Calculated properties

Q: What does RPA, on RPBE's structures give for the (110) surface of Tb4Ir7Ge6 [Im-3m]?
A: The adsorption energy of CO in the RPA is -1.84 eV.

Q: What does RPA, on RPBE's structures give for a (11$\bar{2}$1)-oriented surface of hexagonal TaHf$_{2}$B$_{6}$ [P6/mmm]?
A: The adsorption energy of CO in the RPA is -1.14 eV.

Q: What does RPA, on RPBE's structures give for a (111)-oriented surface of Cu3Au-type SnNi$_{3}$?
A: The adsorption energy of CO in the RPA is -1.46 eV.